Calculated properties

DFT-PBEsol predicts that ordered Ta$_{0.5}$Nb$_{0.5}$Bi (Imm2, orthorhombic) has a unit cell volume (8 atoms) of 178.9 Å³. DFT-PBEsol predicts that D019 MoIr$_3$ has a unit cell volume (8 atoms) of 113.9 Å³. DFT-r2SCAN predicts that germanous oxide (GeO) (P2$_1$2$_1$2$_1$, orthorhombic) has a unit cell volume (16 atoms) of 246.7 Å³. PET-OMat-S (machine-learned potential) gives InAu$_3$Sn (Pmmn, orthorhombic) a unit cell volume of 219.9 Å³, a number of atoms in the cell of 10 and a volume per atom of 21.99 Å³. PET-MAD-S 1.6 (machine-learned potential) gives Ga$_3$Sb$_2$ (P$\bar{3}$m1, trigonal) a unit cell volume of 124.2 Å³ and a number of formula units Z of 1. DFT-r2SCAN gives Ca$_8$Ag$_2$Si (Cm, monoclinic) a unit cell volume of 742.3 Å³, a number of atoms in the cell of 22 and a volume per atom of 33.74 Å³. DFT-PBEsol predicts that YCu$_2$Si$_2$ (Fmmm, orthorhombic) has a unit cell volume (20 atoms) of 305.1 Å³. DFT-PBEsol gives Ta3NbCr8 (P-4m2) a unit cell volume of 161.4 Å³ and a number of atoms in the cell of 12.